LaYSbC2 in No. 107
functional: MACE-MPA-0 (machine-learned potential)
unit cell volume: 215.9 Å³
number of formula units Z: 2
volume per atom: 21.59 Å³